DFT results

* Cs2CuTaS4 (Fddd): r2SCAN+rVV10 unit cell volume (Z = 8) 1926 Å³
* NbMo₃ (Immm): r²SCAN unit cell volume 129.3 Å³, number of formula units Z 2